compound; symmetry; case; theory; result
Al3GaSb2As2; P-4m2; Be_Al; the study of a defect (r2SCAN+rVV10, against HSE06's band edges); E_form (mid-gap Fermi level, growth conditions favoring the defect) -0.02 eV
eulytite (Bi4Si3O12); -; Mg_i; the study of a defect (r2SCAN, against HSE06's band edges); "E_form (mid-gap Fermi level, growth conditions favoring the defect) 2.50 eV; interstitial formation energy at mid-gap (elemental reference) -1.38 eV"